Calculated properties

Task: estimate the r2SCAN, harmonic, at constant volume result for InFe$_{3}$Ge$_{2}$ [P6/mmm].
Answer: harmonic vibrational heat capacity at 298 K calculated with r2SCAN 139.2 J/(mol K)

Task: estimate the DFT-PBEsol result for Cd$_{2}$MgS$_{3}$ [P$\bar{3}$m1].
Answer: lowest Γ-point phonon frequency excluding acoustic modes (imaginary reported as negative) 78.31 1/cm, average linear CTE at 300 K 16.98 ppm/°C, linear thermal expansivity normal to the c-axis at 300 K 16.54 ppm/°C, linear thermal expansivity along c at 300 K 17.87 ppm/°C, macroscopic Grüneisen parameter at 300 K 2.041 and molar heat capacity at constant pressure and 300 K 145.14 J/(mol K)